Within DFT-PBEsol, trigonal La₂Tl₂SSe₃ (No. 156) is found to have a hole mass (harmonic mean over directions) of 0.358 m_e, a shear modulus (Hill average) of 18.95 GPa, a Young's modulus (Hill average) of 49.25 GPa, an elastic constant C11 of 66.81 GPa and an elastic constant C12 of 29.62 GPa.
monoclinic Ga₃AlN₂P₂ (No. 8) was studied in DFT-r2SCAN, where its hole mass (harmonic mean over directions) equals 0.394 m_e.
Within DFT-r2SCAN, tetragonal NaGaS₂ (No. 140) is found to have a hole mass (harmonic mean over directions) of 0.890 m_e and a highest zone-centre vibration of the computed cell of 391.2 cm⁻¹.
Within DFT-r2SCAN, tetragonal LiLa₂AuO₂Se₂ (No. 115) is found to have a hole mass (harmonic mean over directions) of 0.555 m_e.
Within r²SCAN+D3(BJ)-ATM, cubic LiSbF₆ (No. 225) (remark: doubtful) is found to have a hole mass (harmonic mean over directions) of 3.040 m_e.
monoclinic Pb₂SnZnTe₄ (No. 6) was studied in DFT-r2SCAN, where its hole mass (harmonic mean over directions) equals 0.530 m_e and its median energy of the optical transitions equals 3.320 eV.
BaGa2S2Te2 (Cccm) was studied in DFT-PBEsol, where its hole mass (harmonic mean over directions) equals 0.594 m_e, its shear modulus (Hill average) equals 15.81 GPa, its Young's modulus (Hill average) equals 40.12 GPa, its highest zone-centre vibration of the computed cell equals 345.3 cm⁻¹, its Poisson's ratio (Hill average) equals 0.269 and its longitudinal speed of sound in a polycrystal equals 3.269 km/s.
Within DFT-r2SCAN, monoclinic FrAgSnCl₄F₂ (No. 5) is found to have a hole mass (harmonic mean over directions) of 3.905 m_e, a shear modulus (Hill average) of 4.01 GPa, a Young's modulus (Hill average) of 10.80 GPa, a Poisson's ratio (Hill average) of 0.346, a longitudinal speed of sound in a polycrystal of 2.073 km/s and a transverse speed of sound in a polycrystal of 1.006 km/s.
fcc Ar (Fm-3m) (at 1.5 GPa) was studied in rVV10 (remark: doubtful), where its hole mass (harmonic mean over directions) equals 1.778 m_e.
orthorhombic C₅H₁₀CdN₄O₄S₂ (No. 19) (P = 4 GPa) was studied in rVV10 (remark: doubtful), where its hole mass (harmonic mean over directions) equals 3.649 m_e.
tetragonal Rb₂KTeH (No. 123) was studied in PBEsol+D3, where its hole mass (harmonic mean over directions) equals 0.706 m_e.
CdIn2GeO6 (R3) was studied in DFT-r2SCAN (remark: doubtful), where its hole mass (harmonic mean over directions) equals 2.011 m_e.
LaSb2O4Cl (P4/mmm) was studied in DFT-r2SCAN, where its hole mass (harmonic mean over directions) equals 0.815 m_e, its shear modulus (Hill average) equals 30.30 GPa, its Young's modulus (Hill average) equals 80.41 GPa, its elastic constant C11 equals 175.6 GPa and its elastic constant C12 equals 82.94 GPa.
Within rev-vdW-DF2, tetragonal GeSn₂Zn₃O₆ (No. 99) (P = 1 GPa) is found to have a hole mass (harmonic mean over directions) of 0.875 m_e.
rhombohedral LaAlO₃ (No. 167) (shear strain of +2.4% between the [11̄00] and [112̄0] directions) was studied in DFT-PBEsol (remark: doubtful), where its hole mass (harmonic mean over directions) equals 1.467 m_e.
orthorhombic LuGa₂Al₄P₇ (No. 44) was studied in DFT-r2SCAN, where its hole mass (harmonic mean over directions) equals 0.527 m_e.
rhombohedral NiWF₆ (No. 148) was studied in r²SCAN+rVV10, where its hole mass (harmonic mean over directions) equals 2.663 m_e and its largest spin moment on one atom equals 1.680 μB.
Sr2Y2LiAgSe6 (Amm2) was studied in DFT-r2SCAN, where its hole mass (harmonic mean over directions) equals 0.555 m_e.
Within DFT-PBEsol, orthorhombic In₂BiSbS₆ (No. 31) is found to have a hole mass (harmonic mean over directions) of 0.941 m_e, a shear modulus (Hill average) of 16.98 GPa, a Young's modulus (Hill average) of 44.08 GPa, a highest zone-centre vibration of the computed cell of 311.0 cm⁻¹, an energy of mixing from InSbS3 and InBiS3 in the Pnma structure of 2.001 meV/atom and a Poisson's ratio (Hill average) of 0.298.
Within DFT-r2SCAN, tetragonal CaS₂ (No. 140) is found to have a hole mass (harmonic mean over directions) of 0.463 m_e.
monoclinic Cd₂In₂BiSbSe₂ (No. 6) (periodic 1/1 multilayer) was studied in MVS, where its hole mass (harmonic mean over directions) equals 0.154 m_e.
trigonal Ba₃P₂O₂Se₆ (No. 164) was studied in DFT-r2SCAN (remark: doubtful), where its hole mass (harmonic mean over directions) equals 0.657 m_e.
Within PBEsol+D3(BJ), trigonal Al₆Se₅S (No. 156) (P = 0.5 GPa) is found to have a hole mass (harmonic mean over directions) of 0.490 m_e.
Within SCAN, monoclinic Ca₂Mg₄Se₃S₃ (No. 13) (periodic 2/2 multilayer) is found to have a hole mass (harmonic mean over directions) of 0.516 m_e.